Simulation summary

Q: What does r2SCAN with spin–orbit coupling give for electron carriers in orthorhombic As2O5?
A: The peak relaxation-time-normalized power factor at 600 K is 7.3 ×10¹⁰ W/(m K² s) and the peak relaxation-time-normalized power factor at 900 K is 13 ×10¹⁰ W/(m K² s).

Q: What does r2SCAN with spin–orbit coupling give for electron carriers in YZnSn (#194) (remark: The undoped crystal's own electrons and holes change the coefficient by 10 μV/K or more up to 10²¹ per cm³ at 300 K, up to 10²¹ at 600 K and up to 10²¹ at 900 K, and the second set's often at heavier doping and lower temperature too. Those values hang on the overlap, and on giving electrons and holes the same relaxation time. r2SCAN can close a real gap. HSE06 gives these bands no gap)?
A: The peak relaxation-time-normalized power factor at 900 K is 10 ×10¹⁰ W/(m K² s).

Task: estimate the HSE06 with spin–orbit coupling result for holes in Ta3SBr7 (#8) (remark: The holes are so heavy that they may hop rather than move in bands, which the calculation assumes).
Answer: peak relaxation-time-normalized power factor at 300 K 8.2 ×10¹⁰ W/(m K² s), peak relaxation-time-normalized power factor at 600 K 6.6 ×10¹⁰ W/(m K² s) and peak relaxation-time-normalized power factor at 900 K 5.3 ×10¹⁰ W/(m K² s)

Q: What does r2SCAN with spin–orbit coupling give for holes in SrYCuSe3 (#63)?
A: The peak relaxation-time-normalized power factor at 300 K is 6.1 ×10¹⁰ W/(m K² s), the peak relaxation-time-normalized power factor at 600 K is 18 ×10¹⁰ W/(m K² s) and the peak relaxation-time-normalized power factor at 900 K is 29 ×10¹⁰ W/(m K² s).

Q: What does r2SCAN with spin–orbit coupling give for electrons in MgBeTe2 (Pmn21)?
A: The peak relaxation-time-normalized power factor at 300 K is 6.0 ×10¹⁰ W/(m K² s), the peak relaxation-time-normalized power factor at 600 K is 21 ×10¹⁰ W/(m K² s) and the peak relaxation-time-normalized power factor at 900 K is 40 ×10¹⁰ W/(m K² s).

Q: What does r2SCAN with spin–orbit coupling give for electrons in BaPd (Cmcm) (remark: The undoped crystal's own electrons and holes change the coefficient by 10 μV/K or more up to 10²⁰ per cm³ at 300 K, up to 10²⁰ at 600 K and up to 10²¹ at 900 K, and the second set's often at heavier doping and lower temperature too. Those values, of which some even have their sign reversed, hang on the overlap, and on giving electrons and holes the same relaxation time)?
A: The peak relaxation-time-normalized power factor at 300 K is 14 ×10¹⁰ W/(m K² s), the peak relaxation-time-normalized power factor at 600 K is 33 ×10¹⁰ W/(m K² s) and the peak relaxation-time-normalized power factor at 900 K is 44 ×10¹⁰ W/(m K² s).

Task: estimate the HSE06 with spin–orbit coupling result for holes in SrWN3 (#1).
Answer: peak relaxation-time-normalized power factor at 300 K 18 ×10¹⁰ W/(m K² s), peak relaxation-time-normalized power factor at 600 K 27 ×10¹⁰ W/(m K² s) and peak relaxation-time-normalized power factor at 900 K 27 ×10¹⁰ W/(m K² s)

Q: What does r2SCAN with spin–orbit coupling give for electrons in parakeldyshite (Na2ZrSi2O7) (P-1)?
A: The peak relaxation-time-normalized power factor at 300 K is 2.6 ×10¹⁰ W/(m K² s), the peak relaxation-time-normalized power factor at 600 K is 4.5 ×10¹⁰ W/(m K² s) and the peak relaxation-time-normalized power factor at 900 K is 5.4 ×10¹⁰ W/(m K² s).